crystal; symmetry; theory; volume of the unit cell [Å³]; number of atoms in the cell
Zn3GaO3N; P3m1; DFT-r2SCAN; 93.44; 8